Calculated properties

[PBEsol + SOC] ditungsten carbide (P3̄1m): ΔSC = 1.6 meV, relative width of the superconducting gap distribution = 28 %, London penetration depth λL = 61 nm, coherence length = 28 nm, electronic heat capacity coefficient renormalised by electron-phonon coupling = 7.7 mJ/(K² mol of formula units), total DOS at the Fermi level (both spins) = 0.57 per eV per atom
[r2SCAN] ScRe₂ (P6₃/mmc): ΔSC = 0.49 meV, relative width of the superconducting gap distribution = 74 %, London penetration depth λL = 59 nm, coherence length = 110 nm, electronic heat capacity coefficient renormalised by electron-phonon coupling = 7.6 mJ/(K² mol of formula units), total DOS at the Fermi level (both spins) = 0.66 per eV per atom
[r2SCAN] Mo₅As₄ (I4/m): ΔSC = 0.090 meV, London penetration depth λL = 70 nm, coherence length = 690 nm, electronic heat capacity coefficient renormalised by electron-phonon coupling = 12 mJ/(K² mol of formula units), total DOS at the Fermi level (both spins) = 0.41 per eV per atom, intraband plasma frequency Ωp = 3.4 eV
[r2SCAN] half-Heusler HfRuSb: ΔSC = 0.62 meV, relative width of the superconducting gap distribution = 17 %, London penetration depth λL = 62 nm, coherence length = 71 nm, electronic heat capacity coefficient renormalised by electron-phonon coupling = 13 mJ/(K² mol of formula units), total DOS at the Fermi level (both spins) = 1.06 per eV per atom
[r2SCAN] Zr2Ga3 (Fdd2): ΔSC = 0.021 meV, London penetration depth λL = 69 nm, coherence length = 3100 nm, electronic heat capacity coefficient renormalised by electron-phonon coupling = 7.1 mJ/(K² mol of formula units), total DOS at the Fermi level (both spins) = 0.44 per eV per atom, intraband plasma frequency Ωp = 3.3 eV
[r2SCAN] Ti₂Nb₃Ru (P6₃/mmc): ΔSC = 0.025 meV, London penetration depth λL = 74 nm, coherence length = 2200 nm, electronic heat capacity coefficient renormalised by electron-phonon coupling = 10 mJ/(K² mol of formula units), total DOS at the Fermi level (both spins) = 0.53 per eV per atom, intraband plasma frequency Ωp = 3.1 eV
[r2SCAN] HfZr2N3 (P-3m1): ΔSC = 2.1 meV, relative width of the superconducting gap distribution = 45 %, London penetration depth λL = 33 nm, coherence length = 52 nm, electronic heat capacity coefficient renormalised by electron-phonon coupling = 8.3 mJ/(K² mol of formula units), total DOS at the Fermi level (both spins) = 0.32 per eV per atom
[r2SCAN] Ti₃TaC₄ (Pm3̄m): ΔSC = 0.068 meV, London penetration depth λL = 44 nm, coherence length = 1600 nm, electronic heat capacity coefficient renormalised by electron-phonon coupling = 5.6 mJ/(K² mol of formula units), total DOS at the Fermi level (both spins) = 0.21 per eV per atom, intraband plasma frequency Ωp = 5.3 eV
[PBEsol + SOC] Y₃Au₂ (P4/mbm): ΔSC = 0.040 meV, London penetration depth λL = 150 nm, coherence length = 610 nm, electronic heat capacity coefficient renormalised by electron-phonon coupling = 14 mJ/(K² mol of formula units), total DOS at the Fermi level (both spins) = 0.83 per eV per atom, intraband plasma frequency Ωp = 1.6 eV
[r2SCAN] Sc₃IrZn₃Ge₂ (P6̄2m): ΔSC = 0.10 meV, London penetration depth λL = 76 nm, coherence length = 510 nm, electronic heat capacity coefficient renormalised by electron-phonon coupling = 15 mJ/(K² mol of formula units), total DOS at the Fermi level (both spins) = 0.49 per eV per atom, intraband plasma frequency Ωp = 3.2 eV
[r2SCAN] Zr₃Rh₂PdZn₃ (P6̄2m): ΔSC = 0.53 meV, relative width of the superconducting gap distribution = 32 %, London penetration depth λL = 74 nm, coherence length = 81 nm, electronic heat capacity coefficient renormalised by electron-phonon coupling = 24 mJ/(K² mol of formula units), total DOS at the Fermi level (both spins) = 0.66 per eV per atom
[r2SCAN] SrNi₂Ge₂ (I4/mmm): ΔSC = 0.55 meV, relative width of the superconducting gap distribution = 44 %, London penetration depth λL = 52 nm, coherence length = 110 nm, electronic heat capacity coefficient renormalised by electron-phonon coupling = 13 mJ/(K² mol of formula units), total DOS at the Fermi level (both spins) = 0.62 per eV per atom
[r2SCAN] Nb₅AlP₂ (I4/mcm): ΔSC = 0.26 meV, relative width of the superconducting gap distribution = 33 %, London penetration depth λL = 60 nm, coherence length = 250 nm, electronic heat capacity coefficient renormalised by electron-phonon coupling = 13 mJ/(K² mol of formula units), total DOS at the Fermi level (both spins) = 0.47 per eV per atom
[r2SCAN] B19 MoIr: ΔSC = 0.33 meV, relative width of the superconducting gap distribution = 90 %, London penetration depth λL = 35 nm, coherence length = 270 nm, electronic heat capacity coefficient renormalised by electron-phonon coupling = 4.7 mJ/(K² mol of formula units), total DOS at the Fermi level (both spins) = 0.65 per eV per atom
[r2SCAN] Ba₂Ga₇Sn (P4̄m2): ΔSC = 0.026 meV, London penetration depth λL = 46 nm, coherence length = 5800 nm, electronic heat capacity coefficient renormalised by electron-phonon coupling = 7.7 mJ/(K² mol of formula units), total DOS at the Fermi level (both spins) = 0.24 per eV per atom, intraband plasma frequency Ωp = 5.1 eV
[r2SCAN] Mo2AlC (R3m): ΔSC = 0.048 meV, London penetration depth λL = 45 nm, coherence length = 1700 nm, electronic heat capacity coefficient renormalised by electron-phonon coupling = 5.7 mJ/(K² mol of formula units), total DOS at the Fermi level (both spins) = 0.44 per eV per atom, intraband plasma frequency Ωp = 5.1 eV